At the r2SCAN meta-GGA level, MgSiAs<sub>2</sub>(120) (Pna2<sub>1</sub>) shows a specific surface energy of 0.66 J/m2.

According to HSE06 with spin–orbit coupling, PbS (Cmcm) has an intrinsic thermopower at 900 K of -32 μV K⁻¹.

According to r2SCAN meta-GGA, LaCo<sub>2</sub>Ru (R-3m) has a PDOS(E<sub>F</sub>) of lanthanum 5d orbitals per eV per atom of La of 0.44, a PDOS(E<sub>F</sub>) of lanthanum 4f orbitals per eV per atom of La of 0.062, a PDOS(E<sub>F</sub>) of cobalt 3d orbitals per eV per atom of Co of 0.93 and a PDOS(E<sub>F</sub>) of ruthenium 4d orbitals per eV per atom of Ru of 0.45.

According to r2SCAN meta-GGA, Ca<sub>2</sub>Cu<sub>2</sub>Zn<sub>3</sub> (C2/m) has an ε″ (interband, 3 eV) of 6.3 and an ε″ (interband, 5 eV) of 4.1.

According to r²SCAN+U, Bi<sub>25</sub>FeO<sub>39</sub> (P1) has a μ<sub>0M</sub> of 0.054 T.

According to r²SCAN+rVV10, SrMgCdBr<sub>6</sub> (P-31c) has an electric field gradient (EFG) V<sub>zz</sub> at strontium nuclei of -0.54 ×10²¹ V/m², a quadrupole asymmetry parameter for strontium of 0.00, a magnitude of the Sr quadrupole coupling constant of 3.99 MHz, a highest nuclear quadrupole resonance frequency of strontium of 0.665 MHz, an electric field gradient (EFG) V<sub>zz</sub> at magnesium nuclei of -0.021 ×10²¹ V/m² and a quadrupole asymmetry parameter for magnesium of 0.00.

At the derived from HSE06, and from the study of self-trapping (r²SCAN, with the carrier's self-interaction removed), with any spin-orbit correction level, Ca2BiTaO6 (R3) shows a calculated band gap (including any spin-orbit correction) minus the self-trapped hole level depth of 2.86 eV.

According to r²SCAN+rVV10, InTe<sub>3</sub> (Cmcm) has a N(E<sub>F</sub>) of 0.35 per eV per atom.

According to r²SCAN+rVV10, GaNpBr<sub>4</sub> (Imma) has an E_above_hull of 147 meV/atom, an atomization energy per atom of 3.68 eV/atom, a ρ of 4.71 g cm⁻³ and a ΔH<sub>f</sub> (incl. SOC) of -1.321 eV/atom.

According to r²SCAN+rVV10, Ba3InAs3 (Pnma) has a density-of-states mass of conduction electrons of 0.68 mₑ, a N<sub>C</sub> (300 K) of 1.4e+19 per cm³, an energy of the next conduction band above the lowest one of 0.02 eV, a hole effective mass m<sub>h</sub>* of 0.81 mₑ, a m*<sub>DOS</sub>,h of 1.1 mₑ and a valence band effective density of states N<sub>v</sub> at 300 K of 2.8e+19 per cm³.

According to r2SCAN meta-GGA, a neutral Cd vacancy in defect chalcopyrite CdAl<sub>2</sub>Se<sub>4</sub> (I-4) (Cd-rich chemical potentials) has a formation energy E<sub>f</sub> of 3.78 eV.

According to a thermal average over PBEsol's bands (fitted to HSE06's), Cd3BeS4 (I-42m) has an electron conductivity effective mass (HSE06) of 0.225 mₑ.

At the r2SCAN meta-GGA level, the largely disordered AgBa–ZrO<sub>2</sub> interface (remark: a learned potential made the glass; this method failed its lab check) shows an eWF of 3.600 eV.

According to r²SCAN with HSE06 band edges, substitutional Mn on the Li site in LiGeBO<sub>4</sub> (I-4) (remark: further charges may be stable) has a zero-phonon line for electron capture in charge state +2 of 5.28 eV, a structural relaxation energy after a defect of charge +2 captures an electron of 1.42 eV, a mean phonon energy of the q → q − 1 electron-capture transition with q = +2 of 75 meV, a lower bound on the electron–phonon coupling strength (Huang–Rhys S) for electron capture at defect charge +2 of 19.0 and a luminescence peak if a centre of charge +2 captures an electron radiatively of 3.85 eV.

According to r2SCAN meta-GGA, MgMn<sub>2</sub>Pd<sub>3</sub> (P2/m) has a μ<sub>0M</sub> of 0.00 T, an absolute value of the spin polarization at E<sub>F</sub> of 0.00 % and an energy by which FM order is favored over the best competing order of -136 meV per magnetic atom.

According to HSE06 hybrid DFT, Ca<sub>i</sub> diffusion in bulk 2H-MoS<sub>2</sub> (charge state +2) (remark: r2SCAN's barrier changed by -0.28 eV from the smaller supercell to the larger, so it may not be converged in the cell's size) has an energy barrier for migration within the (0 0 1) plane of 1.47 eV.

At the r²SCAN+U level, MgInCrO<sub>4</sub> (P4<sub>1</sub>22) (at a temperature of 600 K) shows a κ<sub>ph</sub> of 9.7 W m⁻¹ K⁻¹, a phonon thermal conductivity of the isotopically pure crystal of 9.7 W m⁻¹ K⁻¹, a lattice thermal conductivity at a grain size of 100 nm of 4.8 W m⁻¹ K⁻¹, a phonon thermal diffusivity D<sub>ph</sub> of 2.9 mm²/s, a volumetric heat capacity at constant volume of 3.32 MJ/(m³ K) and an anharmonic phonon linewidth as a percentage of phonon frequency (weighted by heat capacity) of 1.8.

At the r2SCAN meta-GGA level, Ca3NiAl3Sn2 (P-62m) shows an average Bader volume per Ca atom of 14.0 Å3, an average Bader volume per Ni atom of 24.6 Å3, an average Bader volume per Al atom of 18.8 Å3 and an average Bader volume per Sn atom of 38.5 Å3.

According to r²SCAN+U, CoTaO4 (C2/m) has a ΔE<sub>f</sub> of -2.31 eV/atom.

At the MACE-MPA-0 (machine-learned potential) level, Hf12Ga3SiC8 (P-62m) (far pair) shows a pair interaction energy (negative = attractive) of -0.163 eV.

According to r²SCAN with spin–orbit coupling, Na<sub>6</sub>HgF<sub>8</sub> (Fm-3m) has a valence-band spin-splitting energy of 0.00 meV, an α (VB spin splitting) of 0.00 eV Å, a conduction-band spin splitting Δ<sub>c</sub> of 0.00 meV and a spin-splitting strength α in the conduction band of 0.00 eV Å.

According to r2SCAN meta-GGA, TlOsTaO<sub>6</sub> (Cm) has a m<sub>h</sub>* (∥ b) of 3.4 mₑ, a hole effective mass at 16° from the c* axis of 4.2 mₑ and a m<sub>h</sub>* (16° from a) of 9.9 mₑ.

According to GW (G₀W₀@r²SCAN), Sr(N<sub>3</sub>)<sub>2</sub> (Fddd) has a calculated E<sub>g</sub>^dir of 6.98 eV, a Z<sub>VBM</sub> of 0.80, a quasiparticle weight at the conduction band minimum of 0.83, a calculated band gap including spin-orbit coupling of 6.95 eV and a calculated smallest same-k valence-to-conduction gap with SOC of 6.98 eV.

At the r2SCAN meta-GGA level, NiZr<sub>3</sub>N<sub>3</sub>(110) (P4/mmm) (spin-unpolarized) shows an electron work function of 2.70 eV.